Formula & Symmetry & observed & Method & Result \\
\hline
Sc6Ni2Cu & #71 & - & DFT (r2SCAN) & interband part of Im ε(ω) at a photon energy of 3 eV 11; interband part of Im ε(ω) at a photon energy of 5 eV 5.6 \\
yttrium oxysulfide & #194 & Y2O2S (P-3m1): refractive index = 2.15 & r2SCAN shifted to the HSE06 gap & zero-frequency electronic refractive index 2.15; ε_inf 4.63; real part of the complex refractive index at 589 nm 2.21; double refraction at long wavelengths 0.011; birefringence value (Δn) at λ = 589 nm 0.011; V-number 29 \\